Simulation summary

According to r2SCAN, YPd3Pt2 [R-3m] has a unscreened plasma energy of free electrons of 4.14 eV, a least unscreened plasma energy over polarisations of 2.88 eV, a lowest plasmon of 9.59 eV, a plasmonic quality −ε1/ε2 at 633 nm of 0.45, a sunlight absorbed by an opaque piece of 38 % and a daylight through a 10 nm film of 34 %.